DFT results

Task: estimate the r²SCAN+DMFT at 600 K with no U on the anions and a fixed double counting result for SnCo3Hf3Sb2 (#44) (double counting: fixed, bands: r2scan, kelvin: 600, wavelength: 5000).
Answer: energy gap of the paramagnetic phase in the DMFT optical-response calculation 0.0 eV, DMFT-calculated reflectivity R at λ = 5000 nm 85 %, α_DMFT(λ = 5000 nm) 21.9 per μm, DMFT optical spectral weight below 0.5 eV relative to band theory 86 %, solar absorptance αs of a planar surface (DMFT) 58 % and DMFT-calculated visible light transmission (VLT) through a 10 nm metal layer 21 %